DFT results

At the r²SCAN level, Pt₄SeS₃ [No. 115] shows a hole effective mass in the Fröhlich model of 1.2 m0 and a Fröhlich-model mass m* of conduction electrons of 0.97 m0.